Mn1 Sc3 Se6 (R3, #146) by r2SCAN => energy above hull (E<sub>hull</sub>) 92 meV/atom, atomization energy per atom 4.63 eV/atom, density of states at the Fermi energy 0.40 per eV per atom, unrenormalized Sommerfeld coefficient γ<sub>0</sub> 9.4 mJ/(mol K²), ρ<sub>calc</sub> 4.68 g/cm^3
Ge1 Ni1 Rh3 (Cmcm, #63) by r2SCAN => energy above hull (E<sub>hull</sub>) 43 meV/atom, atomization energy per atom 5.21 eV/atom, density of states at the Fermi energy 0.61 per eV per atom, unrenormalized Sommerfeld coefficient γ<sub>0</sub> 7.25 mJ/(mol K²), ρ<sub>calc</sub> 11.12 g/cm^3
Ag1 Cs2 S4 V1 (Fddd, #70) by r²SCAN+rVV10 => heat capacity at constant volume (50 K) 82.4 J/(mol K), heat capacity at constant volume (100 K) 127.2 J/(mol K), heat capacity at constant volume (200 K) 167.2 J/(mol K), heat capacity at constant volume (298 K) 182.4 J/(mol K), heat capacity at constant volume (600 K) 194.4 J/(mol K), heat capacity at constant volume (1000 K) 197.6 J/(mol K)
Al2 O6 Si1 Zn1 (Cmce, #64) by PET-MAD, harmonic, at constant volume, on a structure that the potential relaxed and DFT didn't => MLIP harmonic C<sub>V</sub>(298 K) 164 J/(mol K)
Cu1 Mn5 Pd6 (Immm, #71) by r2SCAN => energy above hull (E<sub>hull</sub>) 0.0 meV/atom, atomization energy per atom 4.22 eV/atom, density of states at the Fermi energy 0.18 per eV per atom, unrenormalized Sommerfeld coefficient γ<sub>0</sub> 5.0 mJ/(mol K²), ρ<sub>calc</sub> 9.34 g/cm^3
Mg2Al4Si5O18 (Cccm) by r2SCAN => heat capacity at constant volume (50 K) 44 J/(mol K), heat capacity at constant volume (100 K) 154 J/(mol K), heat capacity at constant volume (200 K) 334 J/(mol K), heat capacity at constant volume (298 K) 452 J/(mol K), heat capacity at constant volume (600 K) 618 J/(mol K), heat capacity at constant volume (1000 K) 682 J/(mol K); vs experiment: heat capacity 452.31 J/(mol K) (cordierite, 298 K)
As1 Hf6 N12 Zr7 (P-6m2, #187) by r²SCAN, harmonic => edge wavenumber ratio ν<sub>high</sub>/ν<sub>low</sub> for the first gap in the r2SCAN lattice vibration spectrum (1 in the absence of a gap) 1.61, DFT-r2SCAN zero point energy 61.7 meV/atom, vibrational entropy S<sub>vib</sub> at 298 K (r2SCAN) 530 J/(mol K)
Al1 Au1 Ni2 (P4/mmm, #123) by r2SCAN => energy above hull (E<sub>hull</sub>) 71 meV/atom, atomization energy per atom 4.39 eV/atom, density of states at the Fermi energy 0.50 per eV per atom, unrenormalized Sommerfeld coefficient γ<sub>0</sub> 4.76 mJ/(mol K²), ρ<sub>calc</sub> 11.08 g/cm^3, energy of formation including the spin-orbit interaction -0.324 eV/atom